Computed values

calcite-type NiCO3 was studied in PBE (remark: not the ground state), where its unit cell volume (hexagonal axes, Z = 6) equals 277.0 Å³. Within LDA, Li2ZnGe in F-43m is found to have a unit cell volume (16 atoms) of 213.2 Å³. BiInF4 in #141 was studied in r²SCAN, where its unit cell volume equals 413.0 Å³ and its number of atoms in the cell equals 24. Hf3Sn2CN in #11 was studied in r²SCAN, where its unit cell volume (14 atoms) equals 236.7 Å³ and its volume per atom equals 16.91 Å³. Within SevenNet-0 (machine-learned potential), Hf3ZrTi2Au3Cu3 in #35 is found to have a unit cell volume of 415.9 Å³, a number of atoms in the cell of 24 and a volume per atom of 17.33 Å³. Ag16Al7B8AsO32 in I-4 was studied in HSE06, where its unit cell volume equals 1426 Å³, its number of atoms in the cell equals 128 and its volume per atom equals 11.14 Å³. Within r2SCAN+D3(BJ)-ATM, InGaO3 in #54 is found to have a unit cell volume (20 atoms) of 241.1 Å³. Hf2SnS5Se in P3m1 was studied in SevenNet-0+D3(BJ) (machine-learned potential), where its unit cell volume (Z = 1) equals 196.8 Å³ and its volume per atom equals 21.87 Å³. TiHfAu in #164 was studied in r²SCAN, where its unit cell volume equals 108.7 Å³ and its number of atoms in the cell equals 6. Fe2GaO6 in P321 was studied in r²SCAN, where its unit cell volume (Z = 3) equals 250.0 Å³. Within TPSS, LiBi in #194 is found to have a unit cell volume (4 atoms) of 92.08 Å³. InBP2 in #160 was studied in PBE, where its unit cell volume (hexagonal axes, Z = 3) equals 222.6 Å³.